First-principles data

According to r2SCAN, Zr2Se (Pnnm, orthorhombic) has an unscreened Drude plasma energy of 2.17 eV, a smallest eigenvalue of the unscreened plasma frequency tensor of 1.59 eV, an energy of the lowest plasmon mode of 19.38 eV, an α_s (opaque sample) of 45 %, a daylight transmittance of a 10 nm film of 24 % and a spectral extent of optical hyperbolicity of 0.00 eV.
According to r2SCAN, Cu2MnInS4 (I-42m, tetragonal) has an unscreened Drude plasma energy of 2.42 eV, an energy of the lowest plasmon mode of 1.24 eV, an above-plasmon transparency window width of 1.22 eV, an α_s (opaque sample) of 73 %, a daylight transmittance of a 10 nm film of 85 % and a spectral extent of optical hyperbolicity of 0.00 eV.
According to r2SCAN, PuPdPt2 (P4/mmm, tetragonal) has an unscreened Drude plasma energy of 2.10 eV, an α_s (opaque sample) of 49 %, a daylight transmittance of a 10 nm film of 14 % and an average interband ε₂ between 800 and 2500 nm of 22.
According to r²SCAN+rVV10, Pt3Rh2Se10 (P-3m1, trigonal) has an unscreened Drude plasma energy of 2.00 eV, a smallest eigenvalue of the unscreened plasma frequency tensor of 0.97 eV, an energy of the lowest plasmon mode of 21.37 eV, an α_s (opaque sample) of 48 %, a daylight transmittance of a 10 nm film of 24 % and a spectral extent of optical hyperbolicity of 0.00 eV.
According to r2SCAN, Pd2MnIn (Fm-3m, cubic) has an unscreened Drude plasma energy of 7.33 eV, an energy of the lowest plasmon mode of 11.99 eV, a plasmonic quality factor −ε_1/ε_2 at 633 nm of 0.67, an α_s (opaque sample) of 33 %, a daylight transmittance of a 10 nm film of 47 % and an average interband ε₂ between 800 and 2500 nm of 6.0.
According to r2SCAN, MoRhP2 (P6_3/mmc, hexagonal) has an unscreened Drude plasma energy of 4.25 eV, a smallest eigenvalue of the unscreened plasma frequency tensor of 4.09 eV, an energy of the lowest plasmon mode of 21.65 eV, an interband transition threshold of 0.73 eV, an α_s (opaque sample) of 48 % and a daylight transmittance of a 10 nm film of 19 %.
At the r2SCAN level, ZnCo4S8 (F-43m, cubic) shows an unscreened Drude plasma energy of 2.02 eV, an energy of the lowest plasmon mode of 21.57 eV, an α_s (opaque sample) of 60 %, a daylight transmittance of a 10 nm film of 35 % and an average interband ε₂ between 800 and 2500 nm of 13.
According to r2SCAN, Y5IrPd4 (P4/mmm) has an unscreened Drude plasma energy of 5.71 eV, a smallest eigenvalue of the unscreened plasma frequency tensor of 5.21 eV, an energy of the lowest plasmon mode of 11.18 eV, a plasmonic quality factor −ε_1/ε_2 at 633 nm of 0.63, an α_s (opaque sample) of 39 % and a daylight transmittance of a 10 nm film of 46 %.
At the r2SCAN level, Y2PdGa6 (Fm-3m) shows an unscreened Drude plasma energy of 4.28 eV, an energy of the lowest plasmon mode of 14.31 eV, an α_s (opaque sample) of 41 %, a daylight transmittance of a 10 nm film of 16 % and an average interband ε₂ between 800 and 2500 nm of 31.
At the r2SCAN level, Tb2Ni2Al (Immm, orthorhombic) shows an unscreened Drude plasma energy of 3.89 eV, a smallest eigenvalue of the unscreened plasma frequency tensor of 2.89 eV, an energy of the lowest plasmon mode of 14.39 eV, a plasmonic quality factor −ε_1/ε_2 at 633 nm of 0.07, an α_s (opaque sample) of 39 % and a daylight transmittance of a 10 nm film of 24 %.
At the r2SCAN level, GdCu4Au (F-43m, cubic) shows an unscreened Drude plasma energy of 3.83 eV, an energy of the lowest plasmon mode of 10.35 eV, an α_s (opaque sample) of 40 %, a daylight transmittance of a 10 nm film of 22 % and an average interband ε₂ between 800 and 2500 nm of 35.
According to r2SCAN, MgRuPtGa (Pmmm, orthorhombic) has an unscreened Drude plasma energy of 5.27 eV, a smallest eigenvalue of the unscreened plasma frequency tensor of 3.92 eV, an energy of the lowest plasmon mode of 18.38 eV, an α_s (opaque sample) of 43 %, a daylight transmittance of a 10 nm film of 21 % and a spectral extent of optical hyperbolicity of 0.00 eV.
At the r2SCAN level, ScTiNi2Sn2 (R3m, rhombohedral) shows an unscreened Drude plasma energy of 2.57 eV, a smallest eigenvalue of the unscreened plasma frequency tensor of 2.14 eV, an energy of the lowest plasmon mode of 14.94 eV, an α_s (opaque sample) of 53 %, a daylight transmittance of a 10 nm film of 21 % and a spectral extent of optical hyperbolicity of 0.00 eV.
According to r2SCAN, Ta3C2 (R-3c) has an unscreened Drude plasma energy of 3.95 eV, a smallest eigenvalue of the unscreened plasma frequency tensor of 3.38 eV, an energy of the lowest plasmon mode of 23.38 eV, an α_s (opaque sample) of 46 %, a daylight transmittance of a 10 nm film of 19 % and a spectral extent of optical hyperbolicity of 0.00 eV.
At the r2SCAN level, La3Cu2Si3 (Cmcm, orthorhombic) shows an unscreened Drude plasma energy of 1.95 eV, a smallest eigenvalue of the unscreened plasma frequency tensor of 1.41 eV, an energy of the lowest plasmon mode of 13.47 eV, an α_s (opaque sample) of 50 %, a daylight transmittance of a 10 nm film of 30 % and a spectral extent of optical hyperbolicity of 0.00 eV.
According to r2SCAN, Zr4CrZn3 (P4/mmm) has an unscreened Drude plasma energy of 2.67 eV, a smallest eigenvalue of the unscreened plasma frequency tensor of 1.65 eV, an energy of the lowest plasmon mode of 15.50 eV, an α_s (opaque sample) of 45 %, a daylight transmittance of a 10 nm film of 21 % and a spectral extent of optical hyperbolicity of 0.00 eV.
According to r²SCAN+rVV10, Bi2SbTe (R-3m) has an unscreened Drude plasma energy of 8.48 eV, a smallest eigenvalue of the unscreened plasma frequency tensor of 8.33 eV, an energy of the lowest plasmon mode of 5.43 eV, a plasmonic quality factor −ε_1/ε_2 at 633 nm of 2.4, an α_s (opaque sample) of 12 % and a daylight transmittance of a 10 nm film of 19 %.
At the r2SCAN level, Sc6InS4 (Cmcm) shows an unscreened Drude plasma energy of 2.21 eV, a smallest eigenvalue of the unscreened plasma frequency tensor of 1.59 eV, a plasmonic quality factor −ε_1/ε_2 at 633 nm of 0.50, an α_s (opaque sample) of 45 %, a daylight transmittance of a 10 nm film of 45 % and an average interband ε₂ between 800 and 2500 nm of 33.
According to r2SCAN, CmIr3P (I4mm, tetragonal) has an unscreened Drude plasma energy of 3.44 eV, a smallest eigenvalue of the unscreened plasma frequency tensor of 2.69 eV, an energy of the lowest plasmon mode of 17.23 eV, an α_s (opaque sample) of 41 %, a daylight transmittance of a 10 nm film of 21 % and a spectral extent of optical hyperbolicity of 0.00 eV.
At the r2SCAN level, CrFe2GaC (P4/mmm) shows an unscreened Drude plasma energy of 2.71 eV, an energy of the lowest plasmon mode of 17.47 eV, an α_s (opaque sample) of 50 %, a daylight transmittance of a 10 nm film of 28 % and an average interband ε₂ between 800 and 2500 nm of 29.
At the r2SCAN level, Sc2RuSnC (P4/mmm, tetragonal) shows an unscreened Drude plasma energy of 5.03 eV, a smallest eigenvalue of the unscreened plasma frequency tensor of 4.73 eV, an energy of the lowest plasmon mode of 7.90 eV, an α_s (opaque sample) of 45 %, a daylight transmittance of a 10 nm film of 32 % and a spectral extent of optical hyperbolicity of 0.00 eV.
At the r2SCAN level, Sr2Rh4AgSb3 (P-4m2, tetragonal) shows an unscreened Drude plasma energy of 3.35 eV, a smallest eigenvalue of the unscreened plasma frequency tensor of 3.01 eV, an energy of the lowest plasmon mode of 13.24 eV, a plasmonic quality factor −ε_1/ε_2 at 633 nm of 0.09, an α_s (opaque sample) of 44 % and a daylight transmittance of a 10 nm film of 34 %.
According to r2SCAN, ZrPd7Ge2 (I4/mmm, tetragonal) has an unscreened Drude plasma energy of 4.06 eV, a smallest eigenvalue of the unscreened plasma frequency tensor of 3.29 eV, an α_s (opaque sample) of 44 %, a daylight transmittance of a 10 nm film of 13 %, a spectral extent of optical hyperbolicity of 0.00 eV and an average interband ε₂ between 800 and 2500 nm of 20.
At the r2SCAN level, La3Ni8Cu (R3m, rhombohedral) shows an unscreened Drude plasma energy of 1.86 eV, a smallest eigenvalue of the unscreened plasma frequency tensor of 1.69 eV, an energy of the lowest plasmon mode of 11.48 eV, an α_s (opaque sample) of 41 %, a daylight transmittance of a 10 nm film of 20 % and a spectral extent of optical hyperbolicity of 0.00 eV.